{"compound": "glassy O-In-Ga-Zn (14.3 at.% In, 14.3 at.% Ga and 14.3 at.% Zn, balance O)", "system": "Ru_{i}", "method": "HSE", "remark": "this method missed its lab check; a learned potential made the glass; only 3 of 6 sites gave a value", "standard deviation over sites of the vertical level above valence band (charge 0 to +1) [eV]": 0.53}
{"compound": "glassy O-Al-Hf (25 at.% Al and 12.5 at.% Hf, balance O)", "system": "Ti_{Al}", "method": "HSE", "remark": "this method missed its lab check; a learned potential made the glass", "standard deviation over sites of the vertical level above valence band (charge +1 to 0) [eV]": 0.27, "standard deviation over sites of the vertical level above valence band (charge 0 to +1) [eV]": 0.22, "standard deviation over sites of the vertical level above valence band (charge -1 to 0) [eV]": 0.47}
{"compound": "glassy O-Nb (28.6 at.% Nb, balance O)", "system": "Ag_{i}", "method": "HSE", "remark": "this method missed its lab check; a learned potential made the glass; often inside a band", "standard deviation over sites of the vertical level above valence band (charge +1 to +2) [eV]": 0.16}
{"compound": "glassy O-Ta (28.6 at.% Ta, balance O)", "system": "P_{O}", "method": "HSE", "remark": "this method missed its lab check; a learned potential made the glass", "standard deviation over sites of the vertical level above valence band (charge 0 to +1) [eV]": 0.73, "standard deviation over sites of the vertical level above valence band (charge 0 to -1) [eV]": 0.28, "standard deviation over sites of the vertical level above valence band (charge -1 to 0) [eV]": 0.33}
{"compound": "glassy O-La-Si (18.2 at.% La and 18.2 at.% Si, balance O)", "system": "Ba_{La}", "method": "HSE", "remark": "this method missed its lab check; a learned potential made the glass", "standard deviation over sites of the vertical level above valence band (charge 0 to -1) [eV]": 0.28}
{"compound": "glassy O-Al (40 at.% Al, balance O)", "system": "Re_{Al}", "method": "HSE", "remark": "this method missed its lab check; a learned potential made the glass; often inside a band", "standard deviation over sites of the vertical level above valence band (charge +2 to +3) [eV]": 0.33, "standard deviation over sites of the vertical level above valence band (charge 0 to -1) [eV]": 0.13}
{"compound": "glassy SiN (atomic ratio Si:N = 42.9:57.1)", "system": "Yb_{Si}", "method": "HSE", "remark": "this method missed its lab check in oxides; a learned potential made the glass; often inside a band", "standard deviation over sites of the vertical level above valence band (charge -1 to -2) [eV]": 0.40}
{"compound": "glassy O-Te (33.3 at.% Te, balance O)", "system": "electrons trapped by the film itself", "method": "HSE", "remark": "this method missed its lab check; a learned potential made the glass", "standard deviation over sites of the vertical level above valence band (charge -1 to 0) [eV]": 0.50, "standard deviation over sites of the vertical level above valence band (charge -1 to -2) [eV]": 0.44, "standard deviation over sites of the vertical level above valence band (charge -2 to -1) [eV]": 0.19}